Calculated properties

At the r²SCAN level, YZr₃ (P-6m2) shows a cell volume (4 atoms) of 101.5 Å³.

According to GGA-PBEsol, ZrLi (Pm-3m) has a cell volume (2 atoms) of 36.65 Å³ and a volume per atom of 18.32 Å³.

At the MS-PBEl level, Ta₃Mo₃Ge₂Si (P-62m) shows a cell volume (9 atoms) of 139.8 Å³.

According to GGA-PBEsol, Zr₄NiRu (I422) has a cell volume (Z = 2) of 222.7 Å³.

According to r²SCAN, Ga₂Ti₇O₆ (C2/m) has a cell volume (Z = 2) of 354.6 Å³.

According to revTPSS, Mg₃Pt₃Au₂B (P-62m) has a cell volume of 135.5 Å³, a number of formula units Z of 1 and a volume per atom of 15.05 Å³.

At the GGA-PBEsol level, LaPdGa2Si (Imm2) shows a cell volume of 184.8 Å³ and a number of atoms in the cell of 10.

According to SevenNet-0 (machine-learned potential), LaCuOTe (P4/nmm) has a cell volume (Z = 2) of 165.5 Å³.

According to DFT-LDA, NaGaGeSe2S2 (C2) has a cell volume of 339.8 Å³ and a number of atoms in the cell of 14.

At the rVV10 level, C₁₆H₁₀ZnN₄S₄ (C2) shows a cell volume of 836.2 Å³ and a number of formula units Z of 2.

According to MACE-MPA-0 (machine-learned potential), Mo₂IrNiGe₂ (P-4m2) has a cell volume (Z = 1) of 85.33 Å³.

According to DFT-LDA, W₃Cr (Pm-3n) has a cell volume of 116.4 Å³ and a number of atoms in the cell of 8.